[r2SCAN+rVV10] BN2S2OF7 [P2_1/m, no. 11]: me* = 1.30 m₀
[r2SCAN+rVV10] UAc2LiSe6 [R3, no. 146]: me* = 6.00 m₀
[r2SCAN+rVV10] C4H4N6S2 [C2/c, no. 15]: me* = 10.00 m₀
[r²SCAN] AgAs3S5 [C2/m, no. 12]: me* = 0.26 m₀
[r²SCAN] Sr3BaO3 [Imm2, no. 44], +1% biaxial strain in the (001) plane, other dimensions held: me* = 0.32 m₀
[GGA-PBEsol] Bi2Ca2Sr2S [I4/mmm, no. 139] (remark: doubtful): me* = 0.22 m₀
[r2SCAN+rVV10] Fr2NaEuCl6 [Fm-3m]: me* = 6.40 m₀
[r²SCAN] Y4SeS5 [Cm, no. 8]: me* = 0.45 m₀
[r²SCAN] Nb4Sr2Li2O13 [I4/mmm, no. 139]: me* = 0.46 m₀
[GGA-PBEsol] RhSrRbF6 [P312, no. 149] (remark: doubtful): me* = 4.08 m₀
[r²SCAN] Zn2SiO5 [Imm2, no. 44]: me* = 0.54 m₀
[r2SCAN+D3(BJ)-ATM] Ga3In5Te4Se4 [Cm, no. 8], 2D sheet, 2 layers: me* = 0.30 m₀